- bulk Janus 2H-MoSSe, T = 300 K: r2SCAN+rVV10 lattice thermal conductivity 46 W/(m K), isotopically pure lattice thermal conductivity 53 W/(m K), lattice thermal conductivity in 100 nm grains 19 W/(m K), lattice thermal diffusivity 24 mm²/s, isochoric heat capacity 1.89 MJ/(m³ K), heat capacity weighted anharmonic linewidth percent of frequency 0.24
- B₂Co₃Lu (P6/mmm, No. 191): r2SCAN+D4 spin moment of Co 0.56 μB
- γ-Cu₂O₇V₂: r2SCAN meta-GGA net magnetic moment 0.00 μB/atom
- Cd₂SeTe (R3̄m, No. 166): LAK density of states within about 0.2 eV of the Fermi level 0.204 states/eV per atom, mean Fermi velocity 3.934 10⁵ m/s
- BaCr₂O₈Zn (R3̄, No. 148), free carriers (electrons): r2SCAN + spin-orbit coupling (remark: The electrons are so heavy that they may hop rather than move in bands, which the calculation assumes) highest power factor over relaxation time (300 K) 12 ×10¹⁰ W/(m K² s), highest power factor over relaxation time (600 K) 14 ×10¹⁰ W/(m K² s), highest power factor over relaxation time (900 K) 12 ×10¹⁰ W/(m K² s)
- NiO₃Si (R3̄, No. 148): r2SCAN+U, with HSE06's ε∞ highest vibration at Γ, with the longitudinal shift 931 cm⁻¹
- Al₇GaN₈ (Cm, No. 8), N_Al defect, 4b (0.25 0.25 0.5), allowed μ_i giving the lowest defect E_form: r2SCAN with HSE06 band edges (remark: further charges may be stable) formation energy with Fermi level at valence band top (charge -4) 25.10 eV
- Ir₂O₁₂Y₅ (C2/m, No. 12): r2SCAN meta-GGA elastic constant (C46) 5.0 GPa
- LiGaO2 (R-3m): DFT (PBEsol) formation energy -1.88 eV/atom
- CoNdO₉PbSrTi₂ (Ima2, No. 46): the Bethe-Salpeter equation (on r2SCAN's bands) binding energy of the lowest singlet exciton by the Bethe-Salpeter equation 0.675 eV, height of the lowest singlet exciton above the lowest triplet 487.7 meV, separation of the lowest singlet from the first that isn't dark 548 meV
- Ir₃LaSi₂ (Imma, No. 74): r2SCAN meta-GGA wavelength (dip in reflectance) 650 nm, reflectance (dip in reflectance) 47 %
- BGa₁₅O₃₂Zn₈ (R3̄m, No. 166): r2SCANh volume 10.0 Å³/atom
- AgCa₂Pd₃Sn₄ (P4̄m2, No. 115): r2SCAN meta-GGA field gradient Vzz (Ca) 0.82 ×10²¹ V/m², field gradient's asymmetry (Ca) 0.28, quadrupole coupling size (Ca) 0.806 MHz, highest NQR line (Ca) 0.171 MHz, field gradient Vzz (Ag) 1.78 ×10²¹ V/m², field gradient's asymmetry (Ag) 0.00
- Co₄MnTh(112̄0) surface (P6̄m2, No. 187): r2SCAN meta-GGA surface energy 1.95 J/m2
- Ca₃SbTe (Cmce, No. 64): r2SCAN+rVV10 electrons outside the atoms per formula unit 0.39
- orthorhombic MgN₂Si, Al_Si defect: r2SCAN with HSE06 band edges (remark: further charges may be stable) zero phonon line (electron capture at charge 0) 4.52 eV, relaxation energy (electron capture at charge 0) 0.71 eV, mean phonon energy (electron capture at charge 0) 81 meV, lower bound on the Huang Rhys factor (electron capture at charge 0) 8.7, classical barrier to nonradiative capture (electron capture at charge 0) 5.15 eV, emission peak if radiative (electron capture at charge 0) 3.82 eV